{"formula": "ordered Mg0.5Zn0.5Sc", "sg": "P4mm, #99", "case": "gallium at the zinc position, substituted fraction x = 1/8", "xc": "r²SCAN+rVV10", "N(E) within ~0.4 eV of EF [states/eV per atom]": 0.863}
{"formula": "intermetallic Fe5Co3Pt8", "sg": "Pm, #6", "case": "neutral cobalt-on-iron antisite (site 4 of 5), supercell of 32 atoms", "xc": "DFT (PBEsol)", "N(E) within ~0.4 eV of EF [states/eV per atom]": 0.919, "spin polarization near EF [%]": -46.57, "total spin magnetic moment of the cell [μB]": 45.26, "highest spin magnetic moment among all atomic sites [μB]": 3.035}
{"formula": "La2Pd4InSi3 (lanthanum palladium indium silicide)", "sg": "P-4m2, #115", "case": "platinum at the palladium position (site 3 of 3), substituted fraction x = 1/16", "xc": "r2SCAN meta-GGA", "N(E) within ~0.4 eV of EF [states/eV per atom]": 0.527}
{"formula": "intermetallic PtIn2", "sg": "I4/mcm, #140", "case": "in the unit cell of RhIn2", "xc": "DFT (PBEsol)", "N(E) within ~0.4 eV of EF [states/eV per atom]": 0.443, "C11 [GPa]": 163.3, "C12 [GPa]": 123.9, "C13 [GPa]": 121.7, "C33 [GPa]": 96.81, "C44 [GPa]": 42.12}